Simulation summary

According to r²SCAN, Al3 Ba6 O12 Sc1 [Amm2, no. 38] has an average nearest-neighbor distance around Sc (CN = 5) of 2.069 Å.